r2SCAN run on Ti2NbMoN2 (P4mm) finished: ρ = 7.012 g cm⁻³, average distance from each atom to its closest neighbor = 2.036 angstrom, mean nearest-neighbour distance of Mo = 2.042 angstrom, mean nearest-neighbour distance of Nb = 2.117 angstrom
r2SCAN run on KSb2(PO4)(SO4)2 (P-1) finished: elastic stiffness constant C24 = -3.0 GPa, elastic stiffness constant C25 = 2.6 GPa, elastic stiffness constant C26 = 5.4 GPa, elastic stiffness constant C34 = -6.0 GPa, elastic stiffness constant C35 = -4.2 GPa, elastic stiffness constant C36 = 0.2 GPa
PBEsol run on LaCoO3 (Imma), at 6 GPa finished: net spin moment = 0.2 μ_B/atom [measured: LaCoO3 (phase not stated): saturation moment per atom = 0.14 μB (film, 10 K, epitaxially strained on LSAT(111))]
r2SCAN run on RbAsH2 (Imm2) finished: formation energy from the elements = -0.3 eV/atom
r2SCANh run on Ca7Ag16MgSe16 (P-3m1) finished: V/N = 23 A^3/atom
r2SCAN with spin–orbit coupling run on La3TiP5 (P63/mcm) (remark: The undoped crystal's own electrons and holes change the coefficient by 10 μV/K or more up to 10²¹ per cm³ at 300 K, up to 10²¹ at 600 K and up to 10²¹ at 900 K, and the second set's often at heavier doping and lower temperature too. Those values hang on the overlap, and on giving electrons and holes the same relaxation time. r2SCAN can close a real gap. HSE06 gives these bands no gap) finished: intrinsic Seebeck coefficient at room temperature = 12 μV K⁻¹, intrinsic Seebeck coefficient at 600 K = 20 μV K⁻¹, intrinsic Seebeck coefficient at 900 K = 25 μV K⁻¹
r2SCAN and r2SCAN+rVV10 run on In2S3 (Cm) (remark: signs depend on the cell's orientation) finished: electronic EO coefficient r62^el = 0.01 pm/V, electronic EO coefficient r11^el = -0.39 pm/V, electronic EO coefficient r21^el = 0.01 pm/V, electronic EO coefficient r31^el = 1.84 pm/V, electronic EO coefficient r53^el = 1.56 pm/V, electronic EO coefficient r23^el = 0.55 pm/V
TASK run on Rb2MgSiO4 (I-42m) finished: conduction-band effective mass = 0.47 mₑ
r2SCAN run on EuAcMg2 (P4/mmm) finished: V/N = 34 A^3/atom
r2SCAN+rVV10 with HSE06 band edges run on GaSe (C2/m), I on Se's site, site 4i at 0.04 0 0.33 (remark: further charges may be stable) finished: (+1/-1) level relative to the valence band maximum = 1.83 eV, (+1/-1) level's depth below the conduction band minimum = 0.32 eV
r2SCAN+rVV10 run on C8H9I3O2Te (P-1) finished: Te 5s PDOS per atom integrated over occupied states = 1.8, tellurium 5s band centre (filled states only, valence band top at zero) = -11.32 eV, Te 5p PDOS per atom integrated over occupied states = 3.2, tellurium 5p band centre (filled states only, valence band top at zero) = -3.57 eV, I 5p PDOS per atom integrated over occupied states = 5.1, iodine 5p band centre (filled states only, valence band top at zero) = -1.52 eV
HSE06 run on TaPt2 (001) surface (Pnma), 8.5 Å film finished: vacuum work function = 4.1 eV
r2SCAN run on Ba2Au5Si2 (P4/mmm) finished: volume-normalized absorption cross section of a small nanosphere in water (400–700 nm) = 21 μm²/μm³, volume-normalized absorption cross section of a small nanosphere in water (700–1350 nm) = 6.6 μm²/μm³
r2SCAN run on Cs3MgF5 (I4/mcm) finished: average QTAIM charge of Cs = 0.91 e, average QTAIM charge of Mg = 1.77 e, average QTAIM charge of F = -0.90 e
r2SCAN run on Ta3WMn8 (P1) finished: Ta 5d PDOS per atom integrated over occupied states = 4.1, occupied Ta 5d band center relative to the Fermi level = -2.28 eV, W 5d PDOS per atom integrated over occupied states = 5.1, occupied W 5d band center relative to the Fermi level = -2.27 eV, Mn 3d PDOS per atom integrated over occupied states = 5.7, occupied Mn 3d band center relative to the Fermi level = -2.72 eV
r2SCAN run on NaPTeO5 (P-1) finished: B/G ratio = 1.52, longitudinal wave velocity = 4.26 km/s, transverse speed of sound = 2.52 km/s, average sound speed v_avg = 2.79 km/s, characteristic Debye temperature Θ = 351 K, minimum lattice thermal conductivity = 0.92 W/m·K
r2SCAN run on YPtCuSn2 (I-4m2) finished: Sn 5s PDOS per atom integrated over occupied states = 1.4, occupied Sn 5s band center relative to the Fermi level = -8.26 eV, Sn 5p PDOS per atom integrated over occupied states = 3.0, occupied Sn 5p band center relative to the Fermi level = -3.45 eV
r2SCAN run on YCr2Si2 (I4/mmm), +2% biaxial strain in the (001) plane, other dimensions held finished: calculated band gap E_g = 0.0 eV
HSE06 with spin–orbit coupling run on Sr3AlAs3 (Cmce) finished: a-axis Seebeck coefficient α_a (undoped, T = 900 K) = -442 μV K⁻¹, intrinsic b-axis thermopower at 900 K = -404 μV K⁻¹, Seebeck coefficient S_c of the undoped material at 900 K = -401 μV K⁻¹
r2SCAN run on hexagonal Cs2NaGaF6 finished: r2SCAN phonon thermal conductivity in the a direction at room temperature from Boltzmann transport theory = 1.24 W/m·K, b-axis κ_l at room temperature obtained by solving the BTE with the r²SCAN functional = 1.24 W/m·K, κ_L,c(300 K) from DFT (r2SCAN) + phonon BTE = 1.12 W/m·K, MFP below which phonons contribute 50% of κ_lat at room temperature (r²SCAN, BTE) = 17.6 nm, direction-averaged phonon thermal conductivity of the isotopically pure crystal at room temperature from the Boltzmann transport equation with r2SCAN = 1.20 W/m·K, Γ_4ph/Γ_total of heat-carrying phonons at room temperature (r2SCAN, BTE) = 12.0 %
r2SCAN+U run on Mg2Co3O8 (P63mc) finished: root-mean-square displacement of Mg along one axis at 0 K = 0.049 angstrom, root-mean-square displacement of Co along one axis at 0 K = 0.033 angstrom, root-mean-square displacement of O along one axis at 0 K = 0.050 angstrom
r2SCAN+rVV10 run on P63/mmc Hf(0001) on I4/mcm Ta2B(211), fit 2 finished: work of separation per unit area = 4.81 J/m², shortest nearest-neighbor distance across the interface = 2.38 angstrom, work function difference (Hf minus Ta2B) = -0.00949 eV
r2SCAN with HSE06 band edges run on HfS2 (Fd-3m), Eu-on-Hf substitution (remark: further charges may be stable) finished: zero-phonon line for electron capture in charge state 0 = 1.05 eV, relaxation energy for electron capture in charge state 0 = 0.21 eV, PL band maximum ħω_max for radiative capture of a CBM electron in charge state 0 = 0.85 eV, emission linewidth at room temperature for electron capture by the 0 charge state = 0.24 eV
SevenNet-l3i5 (machine-learned potential) run on Zr5In2Sn (I4/mmm) finished: elastic constant C44 = 37.02 GPa, ν (Hill average) = 0.368, longitudinal wave speed c_L in a polycrystal = 4.240 km/s, transverse wave speed c_T in a polycrystalline solid = 1.940 km/s, θ_D^el = 230.9 K